First-principles data

Formula & Space group & Method & Electronic mean free path ℓ at T = 300 K [nm] \\
\hline
scandium hafnium indium nitride (ScHfInN) & P6̄m2 & phonons alone in PBEsol, at 300 K & 18.3 \\